Simulation summary

tetragonal ordered BeSn0.5Ge0.5P2 (I-4) / HSE06 with spin-orbit coupling where it matters, averaged at 300 K, over all directions / avg. mh* at the HSE06 level: 0.40 m0
monoclinic AgMg2InS4 (Cm) / HSE06 with spin-orbit coupling where it matters, averaged at 300 K, over all directions / avg. mh* at the HSE06 level: 1.03 m0
rhombohedral GeSbTe3 (R-3), carriers: both / HSE06 with spin-orbit coupling where it matters, averaged at 300 K, over all directions / avg. mh* at the HSE06 level: 0.58 m0
In2SnSe4 (Pnma), carriers: holes / HSE06 with spin-orbit coupling where it matters, averaged at 300 K, over all directions / avg. mh* at the HSE06 level: 1.52 m0
monoclinic ZnWO4 / HSE06 with spin-orbit coupling where it matters, averaged at 300 K, over all directions / avg. mh* at the HSE06 level: 2.31 m0